With r²SCAN, we obtain for cubic NbNi4Cu (F-43m) an ε2 at 0.5 eV excluding the intraband (Drude) term of 111, an ε2 at 0.75 eV excluding the intraband (Drude) term of 101, an ε2 at 1 eV excluding the intraband (Drude) term of 48, an ε2 at 1.25 eV excluding the intraband (Drude) term of 53, an ε2 at 1.5 eV excluding the intraband (Drude) term of 45 and an ε2 at 2 eV excluding the intraband (Drude) term of 21.
Calculations on anti-ThCr2Si2-type Er2BiO2 with r²SCAN yield an ε2 at 3 eV excluding the intraband (Drude) term of 1.3 and an ε2 at 5 eV excluding the intraband (Drude) term of 9.2.